Computed values

formula, space group, functional, B/G, longitudinal acoustic velocity [km s⁻¹], sound velocity vT (shear mode) [km s⁻¹], average speed of sound [km s⁻¹], Debye temperature [K], amorphous limit of the lattice thermal conductivity [W/mK]
LaMg3P3, #148, r2SCAN, 1.55, 6.21, 3.66, 4.05, 419, 0.91